r2SCAN+SOC predicts that hole-type charge carriers in CuGe$_{2}$P$_{3}$ in No. 9 (remark: The undoped crystal's own electrons and holes change the coefficient by 10 μV/K or more up to 10¹⁸ per cm³ at 300 K, up to 10¹⁹ at 600 K and up to 10²⁰ at 900 K, and the second set's often at heavier doping and lower temperature too. Those values, of which some even have their sign reversed, hang on the gap, and on giving electrons and holes the same relaxation time. r2SCAN usually makes a gap too narrow. HSE06 gives these bands a gap of 0.64 eV) has a thermopower S with 1e+18 carriers/cm³ at 600 K of 29 μV K⁻¹, a thermopower S with 1e+19 carriers/cm³ at 600 K of 234 μV K⁻¹, a thermopower S with 1e+20 carriers/cm³ at 600 K of 171 μV K⁻¹ and a thermopower S with 1e+21 carriers/cm³ at 600 K of 62 μV K⁻¹.
r2SCAN+SOC predicts that hole-type charge carriers in Li$_{4}$As$_{2}$O$_{7}$ in No. 2 (remark: The holes are so heavy that they may hop rather than move in bands, which the calculation assumes) has a thermopower S with 1e+18 carriers/cm³ at 600 K of 781 μV K⁻¹, a thermopower S with 1e+19 carriers/cm³ at 600 K of 583 μV K⁻¹, a thermopower S with 1e+20 carriers/cm³ at 600 K of 384 μV K⁻¹ and a thermopower S with 1e+21 carriers/cm³ at 600 K of 186 μV K⁻¹.